DFT results

formula & space group & theory & result \\
\hline
Mg2ZrCu & I4/mmm & r²SCAN & unit-cell volume 305.4 Å³; number of atoms in the cell 16; volume per atom 19.09 Å³ \\
Sn2GeSi & P3m1 & BEEF-vdW & unit-cell volume 235.8 Å³; number of atoms in the cell 8; volume per atom 29.48 Å³ \\
WMo & Cmmm & r²SCAN & unit-cell volume 189.3 Å³; number of atoms in the cell 12 \\
Sc2VSi2 & Immm, no. 71 & GGA-PBE & unit-cell volume (10 atoms) 176.6 Å³ \\